Calculated properties

formula	space group	theory	reflectance (450 nm) [%]	reflectance (550 nm) [%]	reflectance (633 nm) [%]	reflectance (650 nm) [%]
YHfGe	I4/mmm	r2SCAN	41	46	46	47
CaAu₂ZnGa₂	P3̄m1	r2SCAN	57	68	66	66
La₂TiPt₄Si₃	P4̄m2	r2SCAN	48	41	48	48
TiTaNbPd	F4̄3m	r2SCAN	65	73	62	62